Computed values

When the Ni3P-type Ta3Ge (110) surface is calculated with DFT (r2SCAN), the r2SCAN E_ads(H2O, molecular) is -0.96 eV.